Simulation summary

Calculations on GaP:Sn ([Sn] = 10^16.7 cm⁻³, growth temperature 1000 °C, anion share 0.4) with our DFT code (r2SCAN) (remark: an upper limit) yield a base-10 logarithm of the hole concentration per cm³ of 0.0000.
Calculations on MoS₂:As ([As] = 10^15.7 cm⁻³, growth temperature 675 °C, anion share 1) with VASP (PBEsol with hybrid band edges) yield a base-10 logarithm of the hole concentration per cm³ of 15.43, an acceptor energy level of 0.196 eV and a thermodynamic supersaturation of 0.589 eV.
Calculations on germanium–silicon containing 45% silicon and 10^17.8 gallium atoms/cm³, annealed at 300 °C following growth at 600 °C in a hydrogen ambient of 10^−1 bar with VASP (PBEsol with hybrid band edges) yield a base-10 logarithm of the hole concentration per cm³ of 17.71.
With HSE (33% exact exchange) defect energies in mass action, we obtain for nitrogen-doped ZnSe with a dopant concentration of 10^20.7 cm⁻³, annealed at 600 °C after growth at 600 °C, an anion share of 0.04 and a hydrogen partial pressure of 10^0 bar a base-10 logarithm of the hole concentration per cm³ of 18.80.
With VASP (PBEsol), we obtain for GaSe:Mg ([Mg] = 10^19 cm⁻³, growth temperature 900 °C, anion share 1) a base-10 logarithm of the hole concentration per cm³ of 18.78, an acceptor energy level of 0.0670 eV and a base-10 logarithm of the compensating charge per cubic centimeter of 18.06.
Calculations on GaAs, doped with 10^17.4 cm⁻³ Be and 10^17.5 cm⁻³ O, grown at 600 °C with anion share 0.5 with our DFT code (r2SCAN) yield a base-10 logarithm of the hole concentration per cm³ of 17.36, a base-10 logarithm of the compensating charge per cubic centimeter of 14.75 and a thermodynamic supersaturation of 1.54 eV.
Calculations on 4H-SiC, doped with 10^20.3 cm⁻³ Al, grown at 2100 °C with anion share 1 and 10^−1 bar of hydrogen with our DFT code (r2SCAN) (remark: hydrogen from H2 or its compound with the anion, whichever gives it the lower chemical potential) yield a base-10 logarithm of the hole concentration per cm³ of 20.11, a base-10 logarithm of the compensating charge per cubic centimeter of 16.06 and a thermodynamic supersaturation of -0.262 eV.
Calculations on WSe₂:Ta ([Ta] = 10^20.6 cm⁻³, growth temperature 950 °C, anion share 0.9) with our DFT code (r2SCAN) yield a base-10 logarithm of the hole concentration per cm³ of 20.60, an acceptor energy level of 0.0911 eV, a log₁₀ solid solubility (cm⁻³) of 20.67 and a thermodynamic supersaturation of -0.0413 eV.
With HSE06 defect energies in mass action, we obtain for 4H-SiC, doped with 10^17.5 cm⁻³ Al and 10^17.2 cm⁻³ Sn, grown at 1700 °C with anion share 1 a base-10 logarithm of the hole concentration per cm³ of 16.71, a log₁₀ solid solubility (cm⁻³) of 19.64 and a thermodynamic supersaturation of 0.308 eV.
Calculations on GaSb, doped with 10^15.6 cm⁻³ Cd, grown at 400 °C with anion share 0 with VASP (PBEsol with hybrid band edges) yield a base-10 logarithm of the hole concentration per cm³ of 17.93, an acceptor energy level of 0.0118 eV, a base-10 logarithm of the compensating charge per cubic centimeter of 13.44 and a thermodynamic supersaturation of -0.504 eV.
Calculations on Ge:Ga ([Ga] = 10^20.28 cm⁻³) grown at 800 °C with VASP (PBEsol with hybrid band edges) yield a base-10 logarithm of the hole concentration per cm³ of 20.28, an acceptor energy level of 0.00817 eV, a base-10 logarithm of the compensating charge per cubic centimeter of 14.08 and a log₁₀ solid solubility (cm⁻³) of 20.58.
Calculations on BP, doped with 10^20.37 cm⁻³ Be, grown at 1100 °C with anion share 1 with VASP (PBEsol) yield a base-10 logarithm of the hole concentration per cm³ of 20.37, an acceptor energy level of 0.0710 eV and a thermodynamic supersaturation of 0.777 eV.